DFT (LDA) gives MgLi2SiS4 [I-42m] a unit-cell volume of 306.2 Å³ and a number of atoms in the cell of 16. DFT (r2SCAN) predicts that LaYSbN$_{2}$ [I4mm, No. 107] has a unit-cell volume of 214.6 Å³ and a number of formula units Z of 2. optB88-vdW gives Sr$_{4}$GeSeI$_{2}$ [P2/m, No. 10] a unit-cell volume (8 atoms) of 295.2 Å³. PET-OMat-S (machine-learned potential) predicts that ordered Ge$_{0.8}$Sn$_{0.2}$ [C2/m, No. 12] has a unit-cell volume (20 atoms) of 526.6 Å³. DFT (r2SCAN) gives Y$_{2}$PtAu [Amm2, No. 38] a unit-cell volume (Z = 2) of 183.6 Å³ and a volume per atom of 22.95 Å³. HISS predicts that B$_{4}$Al$_{3}$NP$_{6}$ [R3m, No. 160] has a unit-cell volume (hexagonal axes, 42 atoms) of 574.2 Å³ and a volume per atom of 13.67 Å³. hybrid DFT (HSE06) gives PbSnSSe [P2$_{1}$/m, No. 11] a unit-cell volume (Z = 2) of 221.6 Å³ and a volume per atom of 27.70 Å³. DFT (r2SCAN) gives Na2ThF6 [P-62m] a unit-cell volume of 117.1 Å³, a number of atoms in the cell of 9 and a volume per atom of 13.01 Å³. rigid-ion Morse (force field) predicts that wurtzite ZnO [P63mc] has a unit-cell volume (4 atoms) of 46.52 Å³. DFT (r2SCAN) gives LaW$_{4}$B$_{4}$ [P4$_{2}$/n, No. 86] a unit-cell volume of 250.2 Å³ and a number of atoms in the cell of 18. DFT (r2SCAN) predicts that ordered In$_{0.5}$Al$_{0.5}$As$_{0.75}$Sb$_{0.25}$ [Cm, No. 8] has a unit-cell volume (16 atoms) of 432.6 Å³ and a volume per atom of 27.04 Å³. DFT (r2SCAN) gives CaZnZrS4 [P4122] a unit-cell volume (28 atoms) of 626.4 Å³. hybrid DFT (HSE06) predicts that BaSrIn$_{2}$P$_{2}$ [Imma, No. 74] has a unit-cell volume of 750.8 Å³ and a number of formula units Z of 4. DFT-PBEsol predicts that SrPdCuZn [R3m, No. 160] has a unit-cell volume (hexagonal axes) of 250.2 Å³ and a number of atoms in the cell of 12. r2SCAN+D3(BJ)-ATM predicts that K$_{2}$SnF$_{6}$ (dipotassium hexafluorostannate) [P$\bar{3}$1m, No. 162] has a unit-cell volume (9 atoms) of 157.5 Å³. MACE-MPA-0 (machine-learned potential) gives Ta2Mo3IrAl2 [P4mm] a unit-cell volume (8 atoms) of 125.0 Å³ and a volume per atom of 15.63 Å³.